DFT results

Calculations on BaCd4Ge2 (P4_2/mnm, #136) (spin-orbit: if heavy) with r2SCAN with the coupling to phonons yield a linear specific heat coefficient γel (r2SCAN, incl. any SOC correction) of 10.87 mJ/(mol K²).
With Eliashberg theory (on r2SCAN's linear response, with PBEsol's spin-orbit correction), we obtain for Y3SiTe2 (Immm, #71) a linear specific heat coefficient γel (r2SCAN, incl. any SOC correction) of 5.96 mJ/(mol K²), an anisotropic Eliashberg Tc (r2SCAN, with any spin-orbit correction) of 0.0 K, an electron-phonon mass enhancement parameter λ at the r2SCAN level, after any spin-orbit coupling correction of 0.24, a Tc from the isotropic Eliashberg equations using r2SCAN with any SOC correction applied of 0.0 K, a λ⟨ω²⟩ of 83 meV² and a r2SCAN logarithmically averaged phonon energy ħω_log, with the spin-orbit coupling correction if any of 15.0 meV.
Calculations on Ru5Si3 (Pbam) (spin-orbit: if heavy) with r2SCAN with the coupling to phonons yield a linear specific heat coefficient γel (r2SCAN, incl. any SOC correction) of 23.00 mJ/(mol K²).
Calculations on Ti3SiN2 (P63/mmc) with r2SCAN with the coupling to phonons yield a linear specific heat coefficient γel (r2SCAN, incl. any SOC correction) of 8.31 mJ/(mol K²).
Calculations on Li3Sc5O8 (R-3m, #166) with r2SCAN with the coupling to phonons yield a linear specific heat coefficient γel (r2SCAN, incl. any SOC correction) of 14.16 mJ/(mol K²).
With r2SCAN with the coupling to phonons, we obtain for rock-salt aluminum monophosphide (spin-orbit: if heavy) a linear specific heat coefficient γel (r2SCAN, incl. any SOC correction) of 2.65 mJ/(mol K²).